formula, symmetry, functional, result
arsenic monoxide (AsO), P-1, r2SCAN+D3(BJ), unit cell volume (Z = 2) 62.83 Å³
α-titanium, -, PBE, unit cell volume (2 atoms) 34.77 Å³
Tl2HCl, P4/mmm, PBEsol, unit cell volume (4 atoms) 109.0 Å³
Sc6CuAuIn4, I4/mmm, r²SCAN, unit cell volume 504.4 Å³; number of atoms in the cell 24
MnPd4Ni4, I4/mmm, PBEsol, unit cell volume 226.4 Å³; number of formula units Z 2
Hf2TiPd4P4, Pm, GAM, unit cell volume (11 atoms) 171.8 Å³
Fr2TlInI6, Fm-3m, PET-MAD-S 1.6+D3(BJ) (machine-learned potential), unit cell volume (40 atoms) 1860 Å³
tungsten(VI) oxytetrachloride (WOCl4), I4, PBE+U, unit cell volume 375.4 Å³; number of formula units Z 2